First-principles data

At the r²SCAN level, orthorhombic LiFeSiO4 [C2221] shows a V/N of 12.2 Å3/atom.